{"formula": "CaTiO3(010) on top of SrMnO3(100)", "xc": "r2SCAN+rVV10 with HSE06 band edges", "valence band discontinuity ΔEv (positive if higher in the film) [eV]": -0.32, "conduction band discontinuity ΔEc (positive if higher in the film) [eV]": 1.65}
{"formula": "CoAl2O4(110) on top of BaSnO3(110), coincidence cell 2", "xc": "r2SCAN+rVV10 with HSE06 band edges", "valence band discontinuity ΔEv (positive if higher in the film) [eV]": 1.25, "conduction band discontinuity ΔEc (positive if higher in the film) [eV]": 3.76}
{"formula": "P-6m2 InSe(0001) on I4/mmm Rb2HgO2(001)", "xc": "r2SCAN+rVV10 with HSE06 band edges", "valence band discontinuity ΔEv (positive if higher in the film) [eV]": -0.60, "conduction band discontinuity ΔEc (positive if higher in the film) [eV]": -2.89}
{"formula": "R-3m RbNdS2(0001) on I4/mmm Ba2ZnN2(110)", "xc": "r2SCAN+rVV10 with HSE06 band edges", "remark": "4f levels left out", "valence band discontinuity ΔEv (positive if higher in the film) [eV]": 0.57, "conduction band discontinuity ΔEc (positive if higher in the film) [eV]": 2.47}
{"formula": "cubic ZnS(110) on top of CuAlS2(110)", "xc": "r2SCAN+rVV10 with HSE06 band edges", "valence band discontinuity ΔEv (positive if higher in the film) [eV]": -0.65}
{"formula": "orthorhombic BiVO4(010) on top of ferroelectric orthorhombic HfO2(100)", "xc": "r2SCAN+rVV10 with HSE06 band edges", "valence band discontinuity ΔEv (positive if higher in the film) [eV]": -0.02, "conduction band discontinuity ΔEc (positive if higher in the film) [eV]": -2.51}
{"formula": "InGaAs2(100) [zincblende (110)] on top of Sb2Se3(100)", "xc": "r2SCAN+rVV10 with HSE06 band edges", "valence band discontinuity ΔEv (positive if higher in the film) [eV]": 1.23, "conduction band discontinuity ΔEc (positive if higher in the film) [eV]": 0.451}
{"formula": "AgInS2(110) on top of AlGaAs2(112) [zincblende (110)], coincidence cell 2", "xc": "r2SCAN+rVV10 with HSE06 band edges", "remark": "not checked against measurements", "valence band discontinuity ΔEv (positive if higher in the film) [eV]": -0.73, "conduction band discontinuity ΔEc (positive if higher in the film) [eV]": -1.03}
{"formula": "R-3c Al2O3(01-12) on I41/a SrWO4(101)", "xc": "r2SCAN+rVV10 with HSE06 band edges", "valence band discontinuity ΔEv (positive if higher in the film) [eV]": 1.10, "conduction band discontinuity ΔEc (positive if higher in the film) [eV]": 3.35}
{"formula": "Cu2ZnSiS4(010) on top of PbF2(111)", "xc": "r2SCAN+rVV10 with HSE06 band edges", "valence band discontinuity ΔEv (positive if higher in the film) [eV]": 1.84, "conduction band discontinuity ΔEc (positive if higher in the film) [eV]": -0.891}
{"formula": "AgGaS2(103) on top of CuInSe2(103)", "xc": "r2SCAN+rVV10 with dielectric-dependent hybrid r2SCAN band edges", "remark": "not checked against measurements", "valence band discontinuity ΔEv (positive if higher in the film) [eV]": -0.93, "conduction band discontinuity ΔEc (positive if higher in the film) [eV]": 0.95}
{"formula": "CdZnTe2(100) [zincblende (110)] on top of InGaSb2(100) [zincblende (110)]", "xc": "r2SCAN+rVV10 with HSE06 band edges", "remark": "not checked against measurements", "valence band discontinuity ΔEv (positive if higher in the film) [eV]": -0.76, "conduction band discontinuity ΔEc (positive if higher in the film) [eV]": 0.66}